Computed values

Ag2BaGeS4 (P3121)
functional: AMSET without the carriers' screening of phonons (r2SCAN's bands fitted to HSE06's, with spin-orbit coupling)
polar optical phonon (POP) fraction of intrinsic hole scattering at 900 K: 98 %
p-type power factor anisotropy at 900 K (AMSET, best-axis peak over worst-axis value at the same doping): 1.2
AMSET best-axis power factor S²σ at optimal hole doping at 900 K: 1.4 μW/(cm K²)
p-type conductivity at p = 10¹⁹ cm⁻³ and 900 K (AMSET): 5 S/cm
AMSET carrier mobility at a p-type doping level of 10¹⁹ cm⁻³ and T = 900 K: 3 cm² V⁻¹ s⁻¹